Computed values

crystal & symmetry & system & theory & defect formation energy at the valence band maximum (q = +1) [eV] & defect formation energy at the valence band maximum (q = 0) [eV] & defect formation energy at the valence band maximum (q = -1) [eV] \\
\hline
Ba3ThSe5S2 & Imm2 & As_S center, at the allowed chemical potentials that minimize its formation energy & r2SCAN+rVV10 with HSE06 band edges & 0.72 & 1.76 & 2.92 \\